1. Co5Zn4 [I4/mmm]: r²SCAN intensity reflection coefficient at 450 nm 49 %, intensity reflection coefficient at 550 nm 57 %, intensity reflection coefficient at 633 nm 60 %, intensity reflection coefficient at 650 nm 61 %
2. (11-2) Al2Cu3GaSe6 surface [C2], 3 Cu termination above 3 Se, 3 Cu, 3 Se and Ga2Al, from the bulk band edges: r²SCAN surface IP 5.09 eV
3. Au2O4Sc [C2/c]: r²SCAN average partial charge on gold by Bader partitioning 0.96 e, average partial charge on scandium by Bader partitioning 2.16 e, average partial charge on oxygen by Bader partitioning -1.02 e
4. cubic SiC2N4(111) on top of cubic ZrO2(111): r2SCAN+rVV10 with HSE06 band edges VBO (film − the substrate) 1.05 eV, CBO (film − the substrate) 1.62 eV
5. OP3Ti5 [P63/mcm]: r²SCAN CIELAB lightness L* 79, CIELAB red-green coordinate a* 2, CIELAB b* 11, metric chroma C*_ab 11
6. monoclinic zirconium molybdate [C2/c], uniaxial strain ε = -2.4% along [010]: PBEsol static dielectric constant 14.1
7. P2TaTi3 [I4mm]: r2SCAN+SOC (remark: doubtful: the average over energy may be far from the value at the Fermi level itself, and can even change the other way) D(E) averaged from about 0.2 eV below to about 0.2 eV above E_F 0.536 states/eV per atom
8. Li in Mo at 600 K: r²SCAN intergranular segregation free energy -0.605 eV, segregation energy at the most favourable site -0.920 eV, volume change per dissolved impurity atom -2.855 Å^3
9. glassy (B2O3)0.46(SrO)0.54: r²SCAN (remark: a learned potential made the glass) zero-frequency dielectric constant 8.113
10. RhAlBr6 [C2]: SevenNet-0+D3(BJ) (machine-learned potential) frequency of the lowest Γ-point optical mode (negative values denote imaginary frequencies) 54.27 cm^-1
11. Cs2ThS3 [C2/m]: r2SCAN+rVV10 Th–S nearest-neighbor distance 2.82 Å, Cs–S nearest-neighbor distance 3.28 Å
12. CH10AlFN2O6P2 [Cmcm]: r2SCAN+rVV10 high-frequency edge of the phonon DOS 3276 cm^-1, highest LO phonon frequency at Γ 3276 cm^-1, DOS-weighted average phonon frequency ω_av 1053 cm^-1, T_D derived from the average phonon frequency 2020 K, width of the widest forbidden frequency range between phonon bands 1240 cm^-1, energy of zero-point lattice vibrations 195.9 meV/atom
13. ordered Ag2Te0.5Se2.5 [I4/m]: MACE-MPA-0 (machine-learned potential) heat of formation -0.05 eV/atom
14. RhRu [P-6m2]: r²SCAN mean Bader basin volume V_Bader of Ru 13.6 Å^3, mean Bader basin volume V_Bader of Rh 13.7 Å^3
15. F5N2Sb [Immm]: HSE06 calculated band-gap energy 6.51 eV
16. NiAs-type NbS [P63/mmc]: PET-MAD-S 1.6 (machine-learned potential) frequency of the lowest Γ-point optical mode (negative values denote imaginary frequencies) 140.5 cm^-1
17. tetragonal In(001)/orthorhombic YCuS2(100): r2SCAN+rVV10 with HSE06 band edges (remark: this method failed a lab check: a barrier's change between two metals on one substrate) n-type Schottky barrier height 0.70 eV, p-type Schottky barrier height 1.95 eV
18. O5Si2Ti [P-1]: r2SCAN+U mass density 3.00 g/cm³, signed distance to the hull of all other phases (positive above) 83 meV/atom
19. BaCu2GeS4 [P3121], (0001) in-plane biaxial strain of +1.6%, no out-of-plane cell relaxation: r²SCAN frequency of the lowest Γ-point optical mode (negative values denote imaginary frequencies) 47.54 cm^-1, mean high-frequency relative permittivity 7.032, isotropically averaged refractive index n(λ → ∞) 2.652
20. Au4LaY [P4/mmm]: r²SCAN DOS at E_F with SOC 0.46 per eV per atom
21. O5Ti2Y [Pmmn]: r²SCAN heat of formation -3.43 eV/atom
22. Al5NiRu4 [P3m1]: r²SCAN volume per atom 13.8 A^3/atom
23. Cu3FeS4 [P-43m]: r²SCAN ε_2^inter(3 eV) 6.2, ε_2^inter(5 eV) 2.6
24. CuAl2O3(OH) [P21/m]: r2SCAN+D4 signed distance to the hull of all other phases (positive above) 17 meV/atom